According to PET-OMat-S (machine-learned potential), PbSi5C6 (P3m1) has a volume of the conventional unit cell (Z = 1) of 140.2 Å³.

According to r2SCAN meta-GGA, MoTiV₂ (Immm) has a volume of the conventional unit cell (8 atoms) of 118.2 Å³.

According to r²SCAN+rVV10, AgZn2InSe4 (P63mc) has a volume of the conventional unit cell of 359.5 Å³ and a number of formula units Z of 2.

At the r2SCAN meta-GGA level, AgIn₂Sc₃ (P4/mmm) shows a volume of the conventional unit cell of 129.6 Å³ and a number of formula units Z of 1.

At the GGA-PBEsol level, Cd₂CuGaO₄ (I-42m) shows a volume of the conventional unit cell of 219.4 Å³, a number of atoms in the cell of 16 and a volume per atom of 13.71 Å³.

According to r²SCAN+rVV10, chalcopyrite MgSiAs2 (I-42d) has a volume of the conventional unit cell (16 atoms) of 371.2 Å³.

At the r2SCAN meta-GGA level, AsCa₆Sn₂ (P-62m) shows a volume of the conventional unit cell (Z = 1) of 274.1 Å³.

At the HSE06 hybrid DFT level, NbVW2 (Fm-3m) shows a volume of the conventional unit cell of 247.4 Å³ and a number of formula units Z of 4.

According to r2SCAN meta-GGA, Al₂LaPt₂ (P4/nmm) has a volume of the conventional unit cell of 195.0 Å³ and a number of atoms in the cell of 10.

At the r²SCAN+U level, Fe₂₁LiO₃₂ (C2) shows a volume of the conventional unit cell of 1171 Å³ and a number of formula units Z of 2.

According to r²SCAN+rVV10, C₅H₁₂Cl₂N₂Pd (P2₁2₁2₁) has a volume of the conventional unit cell (Z = 4) of 846.8 Å³ and a volume per atom of 9.623 Å³.

According to r²SCAN+rVV10, CsSbSnTe₃ (P2₁/m) has a volume of the conventional unit cell (12 atoms) of 477.4 Å³ and a volume per atom of 39.78 Å³.

According to GGA-PBE, CrO₃ (Ama2) has a volume of the conventional unit cell (16 atoms) of 297.1 Å³.

According to MACE-MPA-0 (machine-learned potential), LuO₃Y (P3m1) has a volume of the conventional unit cell (5 atoms) of 66.34 Å³.

According to CHGNet 0.3.0 (machine-learned potential), CoFeMnPt (P4mm) has a volume of the conventional unit cell (Z = 1) of 52.27 Å³.

At the r²SCAN+rVV10 level, CaLa₄Se₈Y₃ (R-3m) shows a volume of the conventional unit cell (hexagonal axes, 48 atoms) of 1248 Å³ and a volume per atom of 25.99 Å³.

At the r2SCAN meta-GGA level, O₆PaRa₂Sr (C2/m) shows a volume of the conventional unit cell of 369.0 Å³, a number of formula units Z of 2 and a volume per atom of 18.45 Å³.

At the MACE-MPA-0 (machine-learned potential) level, Cs₂I₆Sn (Fm-3m) shows a volume of the conventional unit cell of 1735 Å³ and a number of formula units Z of 4.

At the GGA-PBEsol level, O₉Pb₃Sn₂Zr (P4mm) shows a volume of the conventional unit cell (15 atoms) of 209.2 Å³.

According to r²SCAN+rVV10, CuLaSiTe₄ (P2/c) has a volume of the conventional unit cell of 874.7 Å³ and a number of formula units Z of 4.

According to r²SCAN+rVV10, AuBr₄Cs₈I₃ (R-3m) has a volume of the conventional unit cell (hexagonal axes, Z = 3) of 2420 Å³ and a volume per atom of 50.42 Å³.

According to r2SCAN meta-GGA, F₃MoO₃Rb₃ (R3) has a volume of the conventional unit cell (hexagonal axes, 30 atoms) of 569.2 Å³.

At the DFT-LDA level, rock salt HgTe shows a volume of the conventional unit cell (Z = 4) of 209.8 Å³.

At the r2SCAN meta-GGA level, MgNa₂O₄Pb (P2/m) shows a volume of the conventional unit cell (8 atoms) of 96.40 Å³.

At the r2SCAN meta-GGA level, TbPt3H (R3m) shows a volume of the conventional unit cell (hexagonal axes) of 219.1 Å³, a number of atoms in the cell of 15 and a volume per atom of 14.61 Å³.

At the r²SCAN+rVV10 level, As₂BiO₈Tl (Pm) shows a volume of the conventional unit cell (12 atoms) of 162.7 Å³ and a volume per atom of 13.56 Å³.

At the GGA-PBEsol level, AlInMgO₄ (R3m) shows a volume of the conventional unit cell (hexagonal axes) of 235.2 Å³ and a number of formula units Z of 3.

At the r²SCAN+D3(BJ) level, ordered In₀.₅Al₀.₅S (Ima2) shows a volume of the conventional unit cell (16 atoms) of 373.8 Å³.

At the GGA-PBE level, rutile-type CrO₂ shows a volume of the conventional unit cell (6 atoms) of 57.85 Å³.

At the DFT-LDA level, SiTi₃ (Pm-3n) shows a volume of the conventional unit cell (Z = 2) of 117.1 Å³ and a volume per atom of 14.64 Å³.

According to GGA-PBEsol, LaPb₂PtSi (I4mm) has a volume of the conventional unit cell of 241.1 Å³ and a number of atoms in the cell of 10.

According to r2SCAN meta-GGA, BaGa (R-3m) has a volume of the conventional unit cell (hexagonal axes) of 473.0 Å³ and a number of formula units Z of 6.